DFT results

WMo3Se3S3Te2 (Pm, monoclinic) by optB88-vdW -> unit-cell volume 260.4 Å³, number of atoms in the cell 12
ordered MoAs0.75P0.25 (Pm, monoclinic) by optPBE-vdW -> unit-cell volume (8 atoms) 130.5 Å³
TlPb2Ta3O10 (P4/mmm, tetragonal) by HSE06 -> unit-cell volume (16 atoms) 238.4 Å³
LaAlO3 (lanthanum aluminate) (P3m1, trigonal) by MACE-MPA-0 (machine-learned potential) (remark: doubtful: it relaxed to a cell whose proportions differ from the given one's by over 8%) -> unit-cell volume 69.20 Å³, number of atoms in the cell 5, volume per atom 13.84 Å³
KDyTe2 (R-3m, rhombohedral) by PBEsol -> unit-cell volume (hexagonal axes, Z = 3) 413.0 Å³, volume per atom 34.41 Å³
Ti2Ru4Ga3 (P-3m1) by r2SCAN -> unit-cell volume 126.5 Å³, number of formula units Z 1, volume per atom 14.05 Å³
Sb8SeSTe10 (P-1, triclinic) by PBE+D3(BJ) -> unit-cell volume (20 atoms) 606.7 Å³
Ba4MoO4(PO4)2 (P-3m1, trigonal) by r2SCAN -> unit-cell volume (Z = 2) 594.3 Å³
BaSr2Ca2O5 (C2/m, monoclinic) by PBEsol -> unit-cell volume 324.9 Å³, number of atoms in the cell 20, volume per atom 16.25 Å³
thiospinel CuTi2S4 by PBEsol -> unit-cell volume 961.0 Å³, number of formula units Z 8
ZnReCl6 (Fm-3m) by r2SCAN -> unit-cell volume (32 atoms) 888.0 Å³
PuSb (plutonium monoantimonide) (Fm-3m, cubic) by r2SCAN -> unit-cell volume 253.2 Å³, number of atoms in the cell 8
Zn2Be2SeS3 (P21, monoclinic) by r2SCAN+rVV10 -> unit-cell volume 277.6 Å³, number of formula units Z 2
Ru2RhCo (P2/m) by LDA -> unit-cell volume 49.58 Å³, number of atoms in the cell 4
SrAl2NbO6 (R32, rhombohedral) by PBE -> unit-cell volume (hexagonal axes) 315.2 Å³, number of atoms in the cell 30
ErRh3Si2 (P63/mmc, hexagonal) by r2SCAN -> unit-cell volume 559.4 Å³, number of atoms in the cell 36
AuAg9In2 (Cmmm) by PBEsol -> unit-cell volume 417.4 Å³, number of atoms in the cell 24, volume per atom 17.39 Å³
Fe2PtCo (Pmmm) by MACE-MPA-0 (machine-learned potential) -> unit-cell volume (Z = 1) 51.73 Å³
PdNi2InSb (P3m1) by HSE06 -> unit-cell volume (5 atoms) 81.41 Å³
HfGe (Pnma, orthorhombic) by optB88-vdW -> unit-cell volume (8 atoms) 150.7 Å³
MgLaAuP2 (P3m1, trigonal) by r2SCAN -> unit-cell volume (Z = 1) 108.5 Å³
Ba4SrAl9 (R3m, rhombohedral) by PET-MAD-S 1.6 (machine-learned potential) -> unit-cell volume (hexagonal axes, 42 atoms) 1146 Å³, volume per atom 27.30 Å³
zinc-blende Sn0.5Ge0.5 by PET-MAD-S 1.6 (machine-learned potential) -> unit-cell volume (8 atoms) 232.7 Å³
RhGeAs (P21/c, monoclinic) by r2SCAN -> unit-cell volume (12 atoms) 202.8 Å³